Calculated properties

Calculations on LiAlSi (F4̄3m, #216) with HSE06 with spin–orbit coupling yield a undoped carriers of each sign (300 K) of 1.6e+15 per cm³, a undoped carriers of each sign (600 K) of 5e+17 per cm³ and a undoped carriers of each sign (900 K) of 4.4e+18 per cm³.